1. Mg8Pt6Sb (space group R-3): r2SCAN meta-GGA antimony electric field gradient (Vzz) 11.3 ×10²¹ V/m², antimony electric field gradient (EFG) asymmetry parameter 0.00, magnitude of e²qQ/h at the Sb site 148 MHz, highest NQR transition frequency for Sb 44.3 MHz
2. Cmcm ScSi(001) on Fd-3m LaNi2(100), fit 4: r2SCAN+rVV10 shortest interatomic distance across the interface 2.25 Å